{"formula": "SnCeNa2I8", "sg": "P2/m", "xc": "r2SCAN+rVV10", "computed fundamental gap including spin–orbit effects [eV]": 0.00}
{"formula": "Pd2IrY3", "sg": "Cmmm", "xc": "r2SCAN", "computed fundamental gap including spin–orbit effects [eV]": 0.00}
{"formula": "AuCu5", "sg": "Amm2", "xc": "r2SCAN", "computed fundamental gap including spin–orbit effects [eV]": 0.00}
{"formula": "Sc2Pd5Sn", "sg": "Pbam", "xc": "r2SCAN", "computed fundamental gap including spin–orbit effects [eV]": 0.00}